Simulation summary

orthorhombic MnFeCo2Ni4 (space group No. 25) was studied in DFT-PBEsol (remark: another spin order may be lower), where its magnetic moment per formula unit equals 10.92 μB.
Within DFT-r2SCAN, tetragonal Ba2Ce(O2)4 (space group No. 121) is found to have a magnetic moment per formula unit of 0.00 μB.
TiFe2Al (space group P4/mmm) was studied in WC, where its magnetic moment per formula unit equals 0.48 μB.
Within r²SCAN+rVV10, Li7AsTe2 (space group P63/mmc) is found to have a magnetic moment per formula unit of 0.00 μB.
Within r²SCAN+rVV10, BaSrI3 (space group P3m1) is found to have a magnetic moment per formula unit of 0.00 μB.
Within r²SCAN+rVV10, monoclinic Cs2RbCuS2 (space group No. 15) is found to have a magnetic moment per formula unit of 0.00 μB.
triclinic AgMnInS3 (space group No. 1) was studied in N12, where its magnetic moment per formula unit equals 0.00 μB.
Within DFT-r2SCAN, Ra2HCl2F (space group P4/nmm) is found to have a magnetic moment per formula unit of 0.00 μB.
La2CuFeO6 (space group P21/c) was studied in r²SCAN+U, where its magnetic moment per formula unit equals 0.00 μB.
tetragonal Ba8O(O2)7 (space group No. 107) was studied in HSEsol, where its magnetic moment per formula unit equals 0.00 μB.
Within r²SCAN+D4, GaCl (space group Fm-3m) is found to have a magnetic moment per formula unit of 0.00 μB.
orthorhombic K2Be2TeS4 (space group No. 66) was studied in r²SCAN+rVV10, where its magnetic moment per formula unit equals 0.00 μB.
tetragonal La3PdZn2 (space group No. 123) was studied in DFT-r2SCAN, where its magnetic moment per formula unit equals 0.16 μB.
Within PBE+rVV10L, orthorhombic VWO5 (space group No. 38) (remark: another spin order may be lower) is found to have a magnetic moment per formula unit of 0.80 μB.
monoclinic Ba6Ca7 (space group No. 12) was studied in DFT-r2SCAN (remark: the magnetic order is undecided), where its magnetic moment per formula unit equals 0.46 μB.
cubic Ni2MnGa (space group No. 225) was studied in optB88-vdW, where its magnetic moment per formula unit equals 4.06 μB.
Within DFT-r2SCAN, tetragonal AgZnPS4 (space group No. 82) is found to have a magnetic moment per formula unit of 0.00 μB.
Within r²SCAN+rVV10, Au2SiTe (space group P-4m2) is found to have a magnetic moment per formula unit of 0.00 μB.
Within r²SCANh, monoclinic La24In7AlO48 (space group No. 8) is found to have a magnetic moment per formula unit of 0.00 μB.
CsNaFe2O4 (space group Pc) was studied in DFT-r2SCAN, where its magnetic moment per formula unit equals 0.00 μB.
tetragonal Ba2MnMoO6 (space group No. 123) was studied in DFT-PBEsol (remark: another spin order may be lower), where its magnetic moment per formula unit equals 3.11 μB.
Within DFT-PBE, LaCoSb (space group P63/mmc) (remark: another spin order may be lower) is found to have a magnetic moment per formula unit of 0.75 μB.
Within DFT-r2SCAN, L21 Pd2HfSn is found to have a magnetic moment per formula unit of 0.00 μB.
Within DFT-r2SCAN, SrPtAl (space group P-6m2) is found to have a magnetic moment per formula unit of 0.00 μB.
Within DFT-r2SCAN, Mn2TlSbTe (space group P4/nmm) is found to have a magnetic moment per formula unit of 0.00 μB.
hexagonal LaNiIn (space group No. 189) was studied in DFT-r2SCAN, where its magnetic moment per formula unit equals 0.00 μB.
cubic NbCo7 (space group No. 225) was studied in AM05, where its magnetic moment per formula unit equals 8.30 μB.
orthorhombic MnFe2Ni3 (space group No. 38) was studied in BEEF-vdW (remark: another spin order may be lower), where its magnetic moment per formula unit equals 9.62 μB.
orthorhombic Zr2NbGe2 (space group No. 65) was studied in DFT-r2SCAN, where its magnetic moment per formula unit equals 0.00 μB.
CdCoO2 (space group P4/mmm) was studied in DFT-PBEsol (remark: not the ground state), where its magnetic moment per formula unit equals 3.01 μB.
orthorhombic Ca4ZnSi7 (space group No. 42) was studied in DFT-r2SCAN, where its magnetic moment per formula unit equals 0.00 μB.
cubic BiMn3F12 (space group No. 229) was studied in PBE+U (remark: another spin order may be lower), where its magnetic moment per formula unit equals 12.0 μB.